First-principles data

- Cu₂Cd₀.₇₅Mn₀.₂₅SiSe₄ [Pmn2₁], chemically disordered alloy: r²SCAN mean nearest neighbour distances (Cd–Se) 2.66 Å, mean nearest neighbour distances (Mn–Se) 2.56 Å
- Pb2F2ClBr [P4mm]: PET-MAD-S 1.6 (machine-learned potential) elastic constant C44 19.57 GPa, Poisson's ratio (Hill average) 0.317, longitudinal speed of sound in a polycrystal 3.105 km/s, transverse speed of sound in a polycrystal 1.606 km/s, elastic Debye temperature 192.2 K
- tetragonal YHfTaO₆ [P4₂nm]: r²SCAN static dielectric constant 29.0
- tetragonal ordered Hf₀.₅Ti₀.₅Ru [P4/mmm]: r²SCAN bulk modulus 217 GPa
- Y2CuAgSn2 [Pm]: r²SCAN resistivity times mean free path along worst axis 104 ×10⁻¹⁶ Ω m²
- cubic CrAu₃ [Pm3̄m], under biaxial strain of +2% in the (001) plane, other dimensions fixed: DFT-LDA orbital moment of the most magnetic element -0.020 μB, energy relative to the unstrained cell 13.70 meV/atom, mean in-plane stress, positive in tension 6.479 GPa
- tetragonal Sr₂Zn₃Ga₄Si [P4̄m2], (001) in-plane biaxial strain of +0.8%: PET-MAD-S 1.6 (machine-learned potential) volume 20.1 Å³ per atom
- monoclinic ordered In₀.₂₅Ga₀.₇₅N [Cm], magnesium incorporated on the indium sublattice, reservoirs: phases into which the host would decompose: r²SCAN with HSE06 band edges (remark: further charges may be stable) formation energy with Fermi level at valence band top (charge 0) 1.16 eV, formation energy with Fermi level at valence band top (charge -1) 1.57 eV
- Tl2PbPo2 [R-3m]: r²SCAN+rVV10 energy above hull 35 meV/atom, cohesive energy 2.81 eV/atom, density 9.58 g/cm³, formation energy with spin-orbit coupling -0.173 eV/atom
- Ca₃Zn₃Te₂O₁₂ garnet, lithium incorporated on the zinc sublattice, growth conditions most conducive to defect formation: r²SCAN with HSE06 band edges (remark: further charges may be stable) formation energy with Fermi level in mid gap 0.52 eV
- tetragonal HfZr₂Pd₉ [P4/mmm]: r²SCAN absorption of a small sphere in water (400 to 700 nm) 6.5 μm²/μm³, absorption of a small sphere in water (700 to 1350 nm) 1.7 μm²/μm³
- monoclinic Hg₃TaSe₂F₆ [C2/m]: r²SCAN+rVV10 hole density of states mass 2.6 m_e, effective density of valence states at 300 K 1e+20 per cm³, distance to the next valence band of its spin 2.30 eV